hexagonal Ti3Co3BeSi2 in #189 was studied in PBE, where its cell volume (Z = 1) equals 112.1 Å³. cubic FeWF6 in #225 was studied in PBEsol, where its volume of the unit cell equals 503.7 Å³ and its number of formula units Z equals 4.